Within vdW-DF, CaCu5-type lanthanum pentanickel is found to have a cell volume V of 90.07 Å³, a number of atoms in the cell of 6 and a volume per atom of 15.01 Å³. Within N12, PtNiSi (space group P3m1) is found to have a unit cell volume (Z = 2) of 78.01 Å³ and a volume per atom of 13.00 Å³.